Simulation summary

Task: estimate the r2SCAN meta-GGA result for Mn2Co (Imma).
Answer: density 7.46 g/cm³, energy above competing phases 117 meV/atom, cohesive energy 3.84 eV/atom and states at Fermi level 0.40 per eV per atom

Task: estimate the r2SCAN meta-GGA result for Ti3Mn2Ga3 (P-62m).
Answer: interband ε2 (3 eV) 16 and interband ε2 (5 eV) 9.7

Task: estimate the r2SCAN + spin-orbit coupling result for holes in Ca2MgO3 (P-3m1).
Answer: highest power factor over relaxation time (with a coefficient of at least 100 microvolt per K, 300 K) 12 ×10¹⁰ W/(m K² s)

Task: estimate the r2SCAN meta-GGA result for LaSbO2Se (Cmcm).
Answer: energy above hull 47 meV/atom, cohesive energy 5.19 eV/atom, density 6.69 g/cm³ and formation energy with spin-orbit coupling -2.243 eV/atom

Task: estimate the r2SCAN+U result for cobalt pyroarsenate (Cm).
Answer: shear modulus 38.2 GPa, Young's modulus 102 GPa, Poisson ratio 0.34, density 4.82 g/cm³, hydrostatic bulk modulus 98.4 GPa and universal anisotropy index 1.3

Q: What does r2SCAN meta-GGA give for La2RuCu3Sn4 (P-4m2)?
A: The nearest neighbours (Cu–Sn) is 2.56 Å, the nearest neighbours (Ru–Sn) is 2.64 Å and the nearest neighbours (La–Sn) is 3.41 Å.

Task: estimate the HSE06 hybrid DFT result for Sc2PuCl6 (C2/m).
Answer: calculated band gap 0.6 eV

Q: What does r2SCAN+rVV10 give for K3Ce2HgS6 (C2/m)?
A: The states at the Fermi level is 0.89 per eV per atom.

Task: estimate the r2SCAN meta-GGA result for Cs3AuSi4 (Pmmn).
Answer: net magnetic moment 0.0 μB per atom

Task: estimate the r2SCAN meta-GGA result for CsIrPbH6 (P3m1).
Answer: field gradient Vzz (Cs) -2.92 ×10²¹ V/m², field gradient's asymmetry (Cs) 0.00, quadrupole coupling size (Cs) 0.242 MHz, highest NQR line (Cs) 0.052 MHz and field gradient's asymmetry (Pb) 0.00

Task: estimate the r2SCAN+U result for the (001) surface of Fe(TeO3)F (P21/c) (ending in O over Te).
Answer: surface energy 0.6 J/m²

Q: What does r2SCAN shifted to the HSE06 gap give for Sr2InRhO5 (Cmc21)?
A: The onset of direct absorption at 1 per μm is 2.97 eV, the calculated onset above band gap is 0.22 eV, the onset of direct absorption at 10 per μm is 3.47 eV, the direct absorption at 589 nm is 0.00 per μm and the efficiency of an ideal solar cell 0.5 μm thick by direct absorption is 4.7 %.

Q: What does r2SCAN meta-GGA give for V4Ni2P3 (Amm2)?
A: The elastic constant (C44) is 123 GPa, the elastic constant (C55) is 132 GPa and the elastic constant (C66) is 123 GPa.

Task: estimate the r2SCAN shifted to the HSE06 gap result for K2Li3GaO4 (P21/c).
Answer: refractive index at long wavelengths 1.67, electronic permittivity 2.79, refractive index at 589 nm 1.69, birefringence at long wavelengths 0.011, birefringence at 589 nm 0.012 and Abbe number 46

Task: estimate the r2SCAN+U shifted to the HSE06 gap result for KAg2UCl8 (P-1).
Answer: calculated onset above band gap 0.01 eV, onset of direct absorption at 10 per μm 2.82 eV, direct absorption at 589 nm 2.5 per μm and efficiency of an ideal solar cell 0.5 μm thick by direct absorption 29.3 %

Q: What does r2SCAN meta-GGA give for Hf2TiAu (P4/mmm)?
A: The colour CIELAB (L*) is 84, the colour CIELAB (a*) is 1, the colour CIELAB (b*) is 8 and the colour CIELAB (C*) is 8.

Q: What does r2SCAN meta-GGA give for substitutional In on the Ge or Si site at the SiO2/Si0.5Ge0.5(001) heterointerface (1.62×10¹⁴ cm⁻²) (remark: an idealized interface; this method failed its lab check)?
A: The segregation energy (from the interior of Si0.5Ge0.5) is -0.19 eV.

Q: What does HSE06 hybrid DFT give for interstitial Cu in amorphous ZnSnO3 (remark: this method missed its lab check; a learned potential made the glass; only 3 of 6 sites gave a value; often inside a band)?
A: The standard deviation over sites of the vertical level above valence band (charge +2 to +3) is 0.15 eV.

Q: What does r2SCAN with HSE06 band edges give for a N substitutional on Se (NSe) in ZnBe3Se4 (P-43m) (in the growth limit that most favours this defect)?
A: The formation energy with Fermi level in mid gap is 1.23 eV.

Task: estimate the r2SCAN meta-GGA result for La5Au4Zn (P4/mmm).
Answer: elastic constant (C11) 94.2 GPa, elastic constant (C12) 54.1 GPa, elastic constant (C13) 50.9 GPa, elastic constant (C33) 90.9 GPa, elastic constant (C44) 21.0 GPa and elastic constant (C66) 24.5 GPa

Task: estimate the r2SCAN+rVV10 result for RbFeSe2 (C2/c).
Answer: vibrational free energy (50 K) 24 meV/atom, vibrational free energy (100 K) 17 meV/atom, vibrational free energy (200 K) -10 meV/atom, vibrational free energy (298 K) -48 meV/atom, vibrational free energy (600 K) -208 meV/atom and vibrational free energy (1000 K) -479 meV/atom

Q: What does LAK give for LaAg2Sn2 (I4/mmm)?
A: The density of states within about 0.2 eV of the Fermi level is 0.241 states/eV per atom.

Task: estimate the r2SCAN meta-GGA result for Nb5MoRu2 (I4/mmm).
Answer: mean interband ε2 from 800 to 2500 nm 54

Task: estimate the r2SCAN+U result for Ti2O2Te (C2).
Answer: calculated band gap 0.0 eV

Q: What does r2SCAN meta-GGA give for Sc5Au2Ga2 (Cmce)?
A: The reflectance (450 nm) is 44 %, the reflectance (550 nm) is 49 %, the reflectance (633 nm) is 56 % and the reflectance (650 nm) is 57 %.

Task: estimate the r2SCAN shifted to the HSE06 gap result for K3IrF8 (I4/mmm).
Answer: onset of direct absorption at 1 per μm 4.68 eV, calculated onset above band gap 0.04 eV, onset of direct absorption at 10 per μm 5.75 eV, direct absorption at 589 nm 0.00 per μm and efficiency of an ideal solar cell 0.5 μm thick by direct absorption 0.0 %

Q: What does r2SCAN meta-GGA give for ScMnCo4Al2 (I41/amd)?
A: The density is 6.53 g/cm³, the energy above competing phases is 36 meV/atom, the cohesive energy is 4.54 eV/atom and the states at Fermi level is 0.34 per eV per atom.

Task: estimate the r2SCAN meta-GGA result for NaFe2BiO6 (R3) (no spin).
Answer: volume 10 Å³ per atom

Q: What does r2SCAN+rVV10 give for ordered GeTe0.875Se0.125 (R3m)?
A: The formation energy is -0.1 eV per atom.

Task: estimate the r2SCAN+rVV10 result for Ho5Sb3 (P63/mcm).
Answer: shear modulus 43.4 GPa, Young's modulus 110 GPa, Poisson ratio 0.26, density 9.35 g/cm³, hydrostatic bulk modulus 75.8 GPa and universal anisotropy index 0.11

Task: estimate the OFR2 result for P substituting for Te in CdHgSeTe (Pmc21) (12.5% P).
Answer: calculated gap between filled and empty levels 0.000 eV

Task: estimate the r2SCAN with HSE06 band edges result for the H interstitial (H(i)) in beta-magnesium orthosilicate (in the growth limit that most favours this defect).
Answer: formation energy with Fermi level in mid gap 1.23 eV